{"compound": "film of P42/mnm MoO2 (001) on Fm-3m YN (100)", "method": "r2SCAN+rVV10", "closest atomic contact across the interface [Å]": 1.93, "interface dipole potential [eV]": 1.28}
{"compound": "film of Im-3m Mo (111) on Pnma BaSi2O5 (100)", "method": "r2SCAN+rVV10", "closest atomic contact across the interface [Å]": 2.23, "interface dipole potential [eV]": 3.17}
{"compound": "film of P42/mnm CoGa3 (001) on F-43m CdS (110)", "method": "r2SCAN+rVV10", "closest atomic contact across the interface [Å]": 2.22, "interface dipole potential [eV]": 0.21}
{"compound": "film of Fm-3m Pt (111) on P63/mmc MoS2 (0001)", "method": "r2SCAN+rVV10", "closest atomic contact across the interface [Å]": 2.44, "interface dipole potential [eV]": 0.761}
{"compound": "film of I4/m Hf5Te4 (110) on P-6m2 InSe (0001)", "method": "r2SCAN+rVV10", "closest atomic contact across the interface [Å]": 2.84, "interface dipole potential [eV]": -0.741}
{"compound": "P6/mmm YSi2(10-11) on Pnma La2TiO5(001)", "method": "r2SCAN+rVV10", "closest atomic contact across the interface [Å]": 1.69, "interface dipole potential [eV]": 2.28}
{"compound": "film of P63/mmc La (0001) on I-42d CuInTe2 (103)", "method": "r2SCAN+rVV10", "closest atomic contact across the interface [Å]": 3.09, "interface dipole potential [eV]": -1.20}
{"compound": "film of I4/mcm Ta2Ni (211) on Fm-3m Mg2Si (110)", "method": "r2SCAN+rVV10", "closest atomic contact across the interface [Å]": 2.27, "interface dipole potential [eV]": 0.36}
{"compound": "film of P63/mmc C (0001) on R-3m Bi2Te3 (0001)", "method": "r2SCAN+rVV10", "closest atomic contact across the interface [Å]": 3.61}
{"compound": "film of Fd-3m NdMg2 (111) on F-43m BAs (111)B, fit 2", "method": "r2SCAN+rVV10", "closest atomic contact across the interface [Å]": 2.14, "interface dipole potential [eV]": -1.46}
{"compound": "film of Pm-3m Sc3InN (110) on Immm Rb2PtS2 (011)", "method": "r2SCAN+rVV10", "closest atomic contact across the interface [Å]": 2.48, "interface dipole potential [eV]": 1.30}
{"compound": "film of Pbcn Mo2C (111) on I41md NbAs (001)", "method": "r2SCAN+rVV10", "closest atomic contact across the interface [Å]": 2.20}